DFT results

r2SCAN+U run on BaNi2V2O8 (R-3) finished: constant-volume specific heat capacity at 298 K = 0.502 J g⁻¹ K⁻¹